First-principles data

Crystal; Space group; Functional; Remark; Result
LiScO₂ (lithium scandium oxide); No. 92; MACE-MPA-0 (machine-learned potential); -; "volume of the unit cell 213.1 Å³; number of formula units Z 4"
Cu1 K1 O1; No. 139; PET-OMAD-S (machine-learned potential); -; volume of the unit cell (24 atoms) 462.1 Å³
Ag5 Ni1 Sn2; No. 25; PET-OMat-S (machine-learned potential); -; "volume of the unit cell 146.4 Å³; number of formula units Z 1"
NaTlMgBr4; P21/m; r2SCAN+rVV10; -; volume of the unit cell (14 atoms) 434.3 Å³
Co1 Cr1 Cu1 S4; No. 16; rVV10; -; volume of the unit cell (Z = 1) 140.9 Å³
Hf1 Mg1; No. 59; r²SCAN; -; volume of the unit cell (Z = 4) 178.6 Å³
CsMoF4; Immm; r²SCAN; -; volume of the unit cell (Z = 4) 447.6 Å³
Al1 Cr6 P1; No. 200; vdW-DF-cx; -; volume of the unit cell (Z = 1) 90.97 Å³
As1 In2 P1; No. 115; PET-OMAD-S (machine-learned potential); -; "volume of the unit cell 107.1 Å³; number of formula units Z 1"
Ba1 Cu2 O8 Sr1; No. 1; r²SCAN; -; volume of the unit cell (12 atoms) 165.1 Å³
Ni2In3Bi; Fmm2; HSE; -; volume of the unit cell (24 atoms) 461.7 Å³
Ca1 Ge1 Mg1; No. 189; DFT-LDA; -; "volume of the unit cell 195.9 Å³; number of atoms in the cell 9"
Cu6 Mo1 S4 Se4 Sn1; No. 44; r2SCAN50; -; "volume of the unit cell 685.8 Å³; number of formula units Z 2; volume per atom 21.43 Å³"
metacinnabar (mercury(II) sulfide); -; GGA-PBEsol; doubtful; "volume of the unit cell (Z = 4) 204.2 Å³; volume per atom 25.53 Å³"
SnCuO2; P4/nmm; PBE+D3(BJ); -; volume of the unit cell (8 atoms) 115.2 Å³
NaBaZrBiO6; F-43m; SevenNet-0 (machine-learned potential); -; "volume of the unit cell 602.3 Å³; number of atoms in the cell 40"
Nb3Re3Si2B; P-62m; r²SCAN; -; "volume of the unit cell (9 atoms) 125.9 Å³; volume per atom 13.99 Å³"
Hf2 Pd9 Pt3 Sc2; No. 42; GGA-PBEsol; -; volume of the unit cell (64 atoms) 986.3 Å³
Cu3 O19 Pa7; No. 5; r2SCAN+U; -; "volume of the unit cell 881.6 Å³; number of formula units Z 2"
Ag2 Hg1 S2 Se2 Sn1; No. 42; GGA-PBEsol; -; "volume of the unit cell 817.8 Å³; number of formula units Z 4; volume per atom 25.55 Å³"
Ag2 Au6 Ca1 Sr3; No. 22; PET-OMat-S (machine-learned potential); -; "volume of the unit cell 1226 Å³; number of formula units Z 4; volume per atom 25.53 Å³"
Ca2 Ga1 Pd2; No. 15; r²SCAN; -; "volume of the unit cell 426.5 Å³; number of formula units Z 4"
C4H5BrClN3; P-1; r2SCAN+D3(BJ); -; "volume of the unit cell (28 atoms) 330.6 Å³; volume per atom 11.81 Å³"
KFeTe2; I-4m2; r2SCAN+rVV10; -; "volume of the unit cell 250.3 Å³; number of atoms in the cell 8"